Calculated properties

According to r2SCAN+rVV10, Ac₆MnGe₂S₁₄ in P3, #143 has a μ_0M of 0.10 T.